Calculations on intermetallic Li5Pt4 (space group P-3m1) with PBEsol yield an E_f of -0.51 eV/atom. With r2SCAN, we obtain for KNaB10C2 (space group I4/m) (remark: without LO-TO splitting) a highest Γ-point phonon frequency of 1296 cm-1. With PET-OMAD-S (machine-learned potential), we obtain for Ca2AsI (space group R-3m) an E_f of -1.49 eV/atom. Calculations on ZrRuSi2 (zirconium ruthenium silicide) (space group Pmc2_1) with r2SCAN yield a calculated band gap of 0.00 eV. Calculations on AgCuSn (space group I4/mmm) with LDA yield a density of states N(E) averaged over approximately E_F ± 0.2 eV of 0.316 states/eV per atom. With r2SCAN+rVV10, we obtain for CsMn(OH)4 (space group P-1) a calculated band gap of 2.11 eV. Calculations on Cs6K2O (space group I4/mmm) with r2SCAN+rVV10 yield an E_f of -0.38 eV/atom. Calculations on magnesium germanium nitride (MgGeN2) (space group R3m) with PBEsol yield a min. optical phonon freq. at Γ (imag. as negative) of 152.3 cm-1. With r2SCANh, we obtain for BiTh2ON (space group I-4m2) an average volume per atom of 21.6 Å3/atom. Calculations on LiAlSiO4 (space group P6_422) with r2SCAN, of the electrons alone, at long wavelengths yield a birefringence Δn of 0.007 and a refractive index of 1.517. When LiAlSiO4 (eucryptite) is measured, the size of the birefringence is 0.014 (at 589 nm). When LiAlSiO4 (low eucryptite) is measured, the refractive index is 1.58 (at 589 nm, mean of principal indices). With HSE06, with the vacuum from r2SCAN+rVV10, we obtain for the (001) surface of Li3TcO5 (space group P-1) an E_vac − E_VBM (HSE06) of 8.33 eV and a surface HSE06 electron affinity of 5.58 eV. With r2SCAN, we obtain for YBi3(AsO4)4 (space group P-4) an E_f of -1.72 eV/atom. With r2SCAN, we obtain for ThAg2 (space group P6/mmm) a spin polarization of the current (negative for minority spin) of 0.0 %. Calculations on LiBH4 (space group F-43m) with PBE yield a net spin moment of 0.00 μ_B/atom. Calculations on monoclinic sodium hexafluoroscandate (+1% (001) biaxial strain) with PET-OMat-S (machine-learned potential) yield an elastic strain energy of 0.702 meV/atom and a direction-averaged in-plane stress σ_ip (positive for tension) of 0.815 GPa. With HSE06, we obtain for SrZnSbH (space group Cm) an average volume per atom of 21.6 Å3/atom.